First-principles data

[r2SCAN+U shifted to the HSE06 gap] Mg3CoO4 (Cmmm, No. 65): refractive index at long wavelengths = 1.79, electronic permittivity = 3.19, refractive index at 589 nm = 1.81, birefringence at long wavelengths = 0.010, birefringence at 589 nm = 0.012, Abbe number = 49